{"compound": "Fr2NpO4", "space_group": "I4/mmm", "method": "r2SCAN", "me* [m_0]": 2.30}
{"compound": "(C4N2S6F4)(AsF6)2", "space_group": "P-1", "method": "r2SCAN+rVV10", "me* [m_0]": 3.80}